Computed values

| crystal | symmetry | functional | result |
|---|---|---|---|
| PbCd4Te5 | R-3m | r²SCAN | cell volume V (hexagonal axes) 879.7 Å³; number of atoms in the cell 30 |
| AlIn2Sb3 | I-4m2 | r²SCAN+rVV10 | cell volume V (Z = 2) 392.3 Å³ |
| Sn2HfS5Se | Cm | rev-vdW-DF2 | volume of the unit cell (Z = 2) 422.0 Å³ |
| Co3Fe2Ge | P-3m1 | r²SCAN | volume of the unit cell (12 atoms) 138.8 Å³; volume per atom 11.56 Å³ |
| rhombohedral dibismuth triselenide | R-3m | MACE-MPA-0 (a learned potential that was trained on PBE), at its own relaxed structure and not DFT's | cell volume V (hexagonal axes) 467.2 Å³; number of formula units Z 3 |
| BaAu2P4 | Fddd | r²SCAN | unit cell volume 1305 Å³; number of atoms in the cell 56 |
| alpha-zirconium monosilicide | - | PET-OMAD-S (machine-learned potential) | cell volume V (8 atoms) 138.3 Å³ |
| Zn4AgAs3 | R-3m | PBE | cell volume V (hexagonal axes) 478.3 Å³; number of atoms in the cell 24; volume per atom 19.93 Å³ |
| BiPbLiF8 | I-4 | r²SCAN | cell volume V 294.8 Å³; number of atoms in the cell 22 |
| Ti6Si2BC | C2/m | r²SCAN | volume of the conventional unit cell 277.9 Å³; number of atoms in the cell 20 |
| Pd4YSrC4 | F222 | revPBE | unit cell volume (40 atoms) 607.0 Å³ |
| Ga2BaTe4 | Cccm | PET-OMat-S (machine-learned potential) | volume of the unit cell (Z = 4) 1032 Å³; volume per atom 36.87 Å³ |
| Al4AcEr | P6/mmm | r²SCAN | cell volume 140.8 Å³; number of atoms in the cell 6 |
| Ga3Tl5 | C2/m | LDA | unit cell volume (16 atoms) 389.7 Å³ |
| AgCuPdO2 | I4/mmm | r²SCAN | conventional cell volume 247.4 Å³; number of formula units Z 4; volume per atom 12.37 Å³ |
| IrTi8Ga7O28 | P1 | HSE06 | unit cell volume 549.1 Å³; number of formula units Z 1 |
| K3SbSe3S | Cc | r²SCAN+rVV10 | volume of the unit cell 982.1 Å³; number of formula units Z 4 |
| Li2H4O2BrI | Pmm2 | PBEsol | unit cell volume 136.3 Å³; number of formula units Z 1 |
| MnPtNi6 | Fm-3m | SevenNet-0 (machine-learned potential) | cell volume 372.6 Å³; number of atoms in the cell 32 |
| HgAc4LiGe2 | R-3m | PBEsol | cell volume (hexagonal axes) 707.8 Å³; number of formula units Z 3 |
| LiMgBi | P63mc | r²SCAN+rVV10 | conventional cell volume 153.2 Å³; number of atoms in the cell 6 |
| NiLi6N3 | Cmcm | r²SCAN | conventional cell volume (Z = 4) 412.0 Å³ |
| Y3Si | Pm-3m | OFR2 | unit cell volume 98.37 Å³; number of formula units Z 1 |
| ZnAu2SiS2Te2 | C2 | PBEsol | conventional cell volume (16 atoms) 410.2 Å³; volume per atom 25.64 Å³ |